First-principles data

## Pd<sub>3</sub>Sn<sub>4</sub>(100) in No. 12, Sn termination above Pd
DFT-r2SCAN results
work function: 4.36 eV

## TiIr<sub>6</sub>Al<sub>5</sub> in No. 71
DFT-r2SCAN results
real part of the relative permittivity at 633 nm: 6.6
dielectric loss factor ε″ at 633 nm wavelength: 16